First-principles data

According to HSE06+D3, TiCl2I2 [Cmmm] has a unit cell volume (10 atoms) of 314.4 Å³ and a volume per atom of 31.44 Å³.
At the DFT-PBEsol level, Ni4GeSi3 [Pm] shows a unit cell volume (8 atoms) of 97.19 Å³.
At the DFT (LDA) level, Sn2GeSiO8 [C2/m, no. 12] shows a unit cell volume of 241.6 Å³ and a number of formula units Z of 2.
According to GAM, Sr2PbSnO6 [P2_1/c, no. 14] has a unit cell volume (Z = 2) of 296.2 Å³ and a volume per atom of 14.81 Å³.
According to r2SCAN+rVV10, C4H7N3Se2 [P21/c] (remark: doubtful: the cells may differ in a second way, such as a distortion that only some of them made, so their differences needn't come from the stated change) has a unit cell volume of 739.3 Å³ and a number of atoms in the cell of 64.
At the PET-MAD-S 1.6+D3(BJ) (machine-learned potential) level, ZnHg3Se4 [P-43m, no. 215] shows a unit cell volume of 218.7 Å³ and a number of formula units Z of 1.
According to DFT (r2SCAN), LiYMgMoN4 [Pc, no. 7] has a unit cell volume of 218.2 Å³ and a number of atoms in the cell of 16.
At the MS1 level, Hf2BiN [P63/mmc] shows a unit cell volume of 138.3 Å³ and a number of formula units Z of 2.
According to PBEsol, at 300 K with vibrations, on the crystal relaxed again in that, InVO4 (indium vanadate) [Cmcm, no. 63] has a unit cell volume of 328.3 Å³ and a number of atoms in the cell of 24.
At the PET-OMAD-S (machine-learned potential) level, Ca4AsS2Cl [I4/mmm, no. 139] shows a unit cell volume (16 atoms) of 376.5 Å³ and a volume per atom of 23.53 Å³.
According to DFT (r2SCAN), RbMnRu2O8 [P-1, no. 2] has a unit cell volume (Z = 1) of 189.5 Å³.
At the MACE-MPA-0 (machine-learned potential) level, In6NSb2PAs2 [Cm, no. 8] shows a unit cell volume (24 atoms) of 679.8 Å³ and a volume per atom of 28.33 Å³.
According to HISS, Ag2B2SeTe3 [C2, no. 5] has a unit cell volume of 361.6 Å³, a number of formula units Z of 2 and a volume per atom of 22.60 Å³.
According to DFT-PBE, Pt2Pd3 [Immm] has a unit cell volume of 153.7 Å³ and a number of formula units Z of 2.
At the r2SCAN+rVV10 level, LiCrTe2 [P-3m1] shows a unit cell volume (Z = 1) of 92.28 Å³ and a volume per atom of 23.07 Å³.
At the DFT (r2SCAN) level, In5GaAs6 [P-4m2] shows a unit cell volume (Z = 1) of 329.9 Å³ and a volume per atom of 27.49 Å³.